Computed values

According to PBEsol, Ca₂F₇K₃ in No. 139 has a unit cell volume of 427.4 Å³, a number of formula units Z of 2 and a volume per atom of 17.81 Å³.
According to r²SCAN, SeW in No. 176 has a unit cell volume (Z = 6) of 296.2 Å³.
At the HSE06 level, AgAl₅IrY in No. 12 shows a unit cell volume of 583.1 Å³ and a number of formula units Z of 4.
According to MACE-MPA-0 (machine-learned potential), Os₂Se₅ in No. 12 has a unit cell volume of 354.2 Å³, a number of formula units Z of 2 and a volume per atom of 25.30 Å³.
According to optB86b-vdW, D023 Al₃Zr in No. 139 has a unit cell volume of 276.8 Å³ and a number of formula units Z of 4.
At the PBEsol level, Ge₂SSe₂Sn in No. 156 shows a unit cell volume (12 atoms) of 268.6 Å³ and a volume per atom of 22.39 Å³.
According to BLYP, cristobalite-like BO₄P has a unit cell volume of 136.0 Å³ and a number of atoms in the cell of 12.
At the r²SCAN level, Ni₂PdSc₂ in No. 127 shows a unit cell volume (Z = 2) of 156.0 Å³ and a volume per atom of 15.60 Å³.
At the EAM (force field) level, AlCo₂NiPt₂ in No. 99 (remark: doubtful: it relaxed to a cell whose proportions differ from the given one's by over 8%) shows a unit cell volume (Z = 1) of 78.66 Å³ and a volume per atom of 13.11 Å³.
At the PET-MAD-S 1.6 (machine-learned potential) level, ThCu2 in P6/mmm shows a unit cell volume of 59.02 Å³, a number of atoms in the cell of 3 and a volume per atom of 19.67 Å³.
At the r²SCAN level, MgS₂ in No. 58 shows a unit cell volume of 116.6 Å³ and a number of atoms in the cell of 6.
At the r²SCANh level, Bi₇Ga₁₆O₃₆Tl in No. 6 shows a unit cell volume (Z = 1) of 775.8 Å³.